Computed values

Formula  System  Functional  Remark  Result
cadmium deposited on zinc oxide (0001)  -  r2SCAN with HSE06 band edges  this method failed its lab check  φ$_{Bn}$ -0.54 eV; φ$_{Bp}$ 3.04 eV
VRh deposited on silicon(110)  -  r2SCAN with HSE06 band edges  this method failed its lab check  φ$_{Bn}$ 0.59 eV; φ$_{Bp}$ 0.53 eV
molybdenum monocarbide (10$\bar{1}$1) [P$\bar{6}$m2]/BaMg$_{2}$Sb$_{2}$(10$\bar{1}$1) [P$\bar{3}$m1]  -  r2SCAN+rVV10 with HSE06 band edges  this method failed a lab check: a barrier's change between two metals on one substrate  φ$_{Bn}$ 0.32 eV; φ$_{Bp}$ 0.84 eV
potassium deposited on boron phosphide (110)  -  r2SCAN with HSE06 band edges  this method failed a lab check: a barrier's change between two contacts on one III–V crystal; this method failed a lab check: a barrier's change between two nitrides or other such compounds on Si or Ge  φ$_{Bn}$ 1.14 eV; φ$_{Bp}$ 0.805 eV
tungsten disilicide (001) [I4/mmm]/bismuth scandate (010) [Cc]  -  r2SCAN+rVV10 with HSE06 band edges  this method failed a lab check: a barrier's change between two metals on one substrate  φ$_{Bn}$ 0.789 eV; φ$_{Bp}$ 2.80 eV
1L WSSe (Se side down) supported on magnesium(0001)  -  r2SCAN+rVV10 with HSE06 band edges  this method failed a lab check: a barrier's change between two contacts, against spectra  φ$_{Bn}$ 0.642 eV; φ$_{Bp}$ 1.29 eV
platinum diselenide (0001) [P$\bar{3}$m1]/silver(III) oxide (010) [Fdd2]  -  r2SCAN+rVV10 with HSE06 band edges  this method failed a lab check: a barrier's change between two metals on one substrate  φ$_{Bn}$ 0.375 eV; φ$_{Bp}$ 1.33 eV
antimony replacing germanium or silicon at the interface of NiSi$_{0.5}$Ge$_{0.5}$(10$\bar{1}$) on Si$_{0.5}$Ge$_{0.5}$(111)  1.88 x 10^14 cm^-2  DFT-r2SCAN  a nearly equal site gives another shift; an idealized interface; this method failed its lab check  Φ$_{Bn}$ 0.30 eV; barrier height for hole injection from the contact 0.30 eV
Ir(001) on La2SiO5(−101) (X1 oxyorthosilicate structure)  -  r2SCAN+rVV10 with HSE06 band edges  -  φ$_{Bn}$ 3.46 eV
monolayer WSe2 on NbC(100)  -  r2SCAN+rVV10 with HSE06 band edges  this method failed a lab check: a barrier's change between two contacts, against spectra  φ$_{Bn}$ 0.361 eV; φ$_{Bp}$ 1.39 eV
zinc deposited on zinc telluride (001)  -  r2SCAN with HSE06 band edges  this method failed a lab check: a barrier's change between two contacts on one III–V crystal; this method failed a lab check: a barrier's change between two nitrides or other such compounds on Si or Ge  φ$_{Bn}$ 0.97 eV; φ$_{Bp}$ 0.99 eV
Pm-3m VIr3(111) on Fdd2 PtF4(010)  -  r2SCAN+rVV10 with HSE06 band edges  this method failed a lab check: a barrier's change between two metals on one substrate  φ$_{Bn}$ 0.50 eV; φ$_{Bp}$ 2.80 eV
Hf$_{3}$AlN(010) [Cmcm]/rubidium bromide (100) [Fm$\bar{3}$m]  -  r2SCAN+rVV10 with HSE06 band edges  this method failed a lab check: a barrier's change between two metals on one substrate  φ$_{Bn}$ 0.767 eV; φ$_{Bp}$ 4.59 eV
P21/m Pt6Si5(001) on F-43m BeS(111)B  -  r2SCAN+rVV10 with HSE06 band edges  this method failed a lab check: a barrier's change between two metals on one substrate  φ$_{Bn}$ 1.63 eV; φ$_{Bp}$ 2.45 eV
P63/m Nb3Te4(10-10) on Pna21 MgSiN2(010)  -  r2SCAN+rVV10 with HSE06 band edges  this method failed a lab check: a barrier's change between two metals on one substrate  φ$_{Bn}$ 2.89 eV; φ$_{Bp}$ 2.70 eV
Zr$_{3}$Si$_{2}$ deposited on silicon(100), with segregated W  -  r2SCAN with HSE06 band edges  this method failed its lab check  φ$_{Bn}$ 0.17 eV; φ$_{Bp}$ 0.95 eV